formula & symmetry & method & result \\
\hline
CsRbAg2HfSe4 & P2, monoclinic & r2SCAN+rVV10 & 5d-projected electron count per Hf site in the occupied bands 2.9; 4p-projected electron count per Se site in the occupied bands 4.8; occupied Se 4p band center relative to the valence band maximum -2.12 eV \\
CaTa2O6 & Fm-3m, cubic & DFT (r2SCAN) & 5d-projected electron count per Ta site in the occupied bands 2.3; occupied Ta 5d band center relative to the valence band maximum -3.99 eV; 2p-projected electron count per O site in the occupied bands 5.0; occupied O 2p band center relative to the valence band maximum -2.51 eV \\